Computed values

TaS2IBr (P-1) / r²SCAN+D3(BJ) / lowest optical phonon at the zone centre (negative if imaginary): 63.57 cm⁻¹
In₃Co (Pnma, No. 62) / r2SCAN / plasma frequency: 2.67 eV / rms Fermi velocity: 3.57 ×10⁵ m/s / resistivity times mean free path: 27.4 ×10⁻¹⁶ Ω m² / lowest plasma frequency: 2.62 eV / highest plasma frequency: 2.74 eV / resistivity times mean free path along best axis: 26.7 ×10⁻¹⁶ Ω m²
MgBi₂O₄ (C2/m, No. 12), bismuth vacancy (V_Bi), at the allowed chemical potentials that minimize its formation energy / r²SCAN with HSE06 band edges / formation energy with Fermi level in mid gap: 2.18 eV
KVP2S7 (C2), (001) surface, ending in half a plane of K over S / r2SCAN / moment within spheres of topmost atoms (V): 1.69 μB